When Cs2CdSe2O6 [R-3m, No. 166] is calculated with DFT-HSE06, the calculated band gap is 5.32 eV. We ran DFT-HSE06 on CuAg3Cd2Sn2Se8 [C2] and found that its calculated band gap is 0.63 eV. When TaI3Br [C2/m] is calculated with HSE06+D3(BJ), the calculated band gap is 0.86 eV. When the (11-20) Ga3Ba2Si surface [P-6m2, No. 187] (film thickness 4.3 Å) is calculated with DFT-PBEsol, the calculated band gap is 0.00 eV. When CoSrNaH6 [F-43m, No. 216] is calculated with DFT-HSE06, the calculated band gap is 4.47 eV. When SnCdAg2Te4 [Pc, No. 7] is calculated with DFT-HSE06, the calculated band gap is 0.85 eV. When AgPdSrBa [Amm2, No. 38] is calculated with vdW-DF-cx, the calculated band gap is 0.00 eV. When PbSr3S4 [Pmmm, No. 47] is calculated with r2SCAN0, the calculated band gap is 3.87 eV.